Simulation summary

Q: What does evGW0 give for KGeAs in R3m?
A: The calculated band gap is 1.0 eV.

Q: What does PBE give for Na3TaS4 (sodium tetrathiotantalate) in #161?
A: The rigidity modulus is 7.6 GPa and the E-modulus is 19 GPa.